Calculated properties

Calculations on Ni3Pt2 (P-1) with DFT (r2SCAN) yield a largest atomic moment of 0.95 μB, a magnetisation of 0.59 T, a size of the spin polarisation at Fermi level of 66 % and a lead of parallel spins over the best other order of 29 meV per magnetic atom. Calculations on C₁₆H₁₆N₂O (P2₁, no. 4) with r2SCAN+rVV10 yield a mean Bader basin volume (C) of 10.4 Å³, a mean Bader basin volume (H) of 6.2 Å³, a mean Bader basin volume (O) of 17.0 Å³ and a mean Bader basin volume (N) of 16.6 Å³.